Calculated properties

At the r2SCAN meta-GGA level, NdAsS [Pnma] shows a solar absorptivity of the opaque material of 59 %, a daylight transmission at 10 nm thickness of 32 %, a width of the hyperbolic region of 0.00 eV and an average interband contribution to Im(ε) in the 800–2500 nm range of 13.
According to r2SCAN meta-GGA, Cu2CdSnSe2S2 [Fmm2] has a conduction-band density-of-states effective mass of 0.079 m₀, an effective density of states at the conduction band edge at 300 K of 5.6e+17 cm⁻³, an energy separation to the next conduction band of 1.91 eV, a hole mass of 1.1 m₀, an effective hole mass for density of states calculations of 1.7 m₀ and a hole effective density of states (Nv) at 300 K of 5.7e+19 cm⁻³.
At the r2SCAN+SOC level, a neutral tellurium vacancy in ScAsTe [P4/nmm] (supercell size: 24 atoms, reference: pure elements) (remark: doubtful: it includes the strain energy of another functional's geometry) shows a ΔEf of 1.45 eV.
According to HSE06 hybrid DFT, A-site-ordered perovskite CaCu3Cr4O12 has a calculated band gap of 0.00 eV.